{"formula": "UFe₃B₂(112̄0) slab", "sg": "P6/mmm, hexagonal", "case": "a half layer of Fe termination above UFeB₂", "xc": "r2SCAN", "outward displacement of the outermost Fe atoms relative to the slab centre [Å]": 0.04}
{"formula": "Ba3CaRu2O9", "sg": "P63/mmc", "case": "(0001) surface, ending in half a plane of Ca over 3 O", "xc": "r2SCAN", "outward displacement of the outermost Ca atoms relative to the slab centre [Å]": -0.16}
{"formula": "YRh₄Si₂(001) slab", "sg": "Pnma, orthorhombic", "case": "Rh termination above Si", "xc": "r2SCAN", "outward displacement of the outermost Rh atoms relative to the slab centre [Å]": -0.29}
{"formula": "Cr₂IrB₂(221) slab", "sg": "Pnnm, orthorhombic", "case": "Cr₂B₂ termination above Ir", "xc": "r2SCAN", "outward displacement of the outermost B atoms relative to the slab centre [Å]": -0.11}